DFT results

crystal  symmetry  functional  result
Sr2GdRuO6  C2/m  r2SCAN meta-GGA  bulk modulus K 146 GPa
CsRbLi2Te2  P4mm  OFR2  theoretical direct gap E_g,dir 2.675 eV
Ba2NbMoO6  Fm-3m  r2SCAN+U  ratio of bulk to shear moduli (K/G) 1.72; speed of longitudinal sound waves 6.65 km/s; shear wave velocity 3.80 km/s; v_m 4.23 km/s; θ_D 523 K; κ_min 1.4 W m⁻¹ K⁻¹
NaMnPaSe4  Imma  r2SCAN+rVV10  ⟨q_Bader⟩(Na) 0.84 e; ⟨q_Bader⟩(Mn) 1.19 e; ⟨q_Bader⟩(Pa) 2.17 e; ⟨q_Bader⟩(Se) -1.05 e